Calculated properties

With HSE06, we obtain for a nearest-neighbor P_Si–O_C pair in 4H-SiC (remark: shallow levels aren't counted) a highest stable charge state of 3 e and a most negative stable charge state of 1 e.